First-principles data

formula & space group & functional & Y 4d partial density of states at the Fermi level per eV per Y atom & Ir 5d partial density of states at the Fermi level per eV per Ir atom & As 4s partial density of states at the Fermi level per eV per As atom & As 4p partial density of states at the Fermi level per eV per As atom & O 2p partial density of states at the Fermi level per eV per O atom \\
\hline
YIrAsO & P4/nmm & r²SCAN & 0.15 & 0.32 & 0.006 & 0.32 & 0.039 \\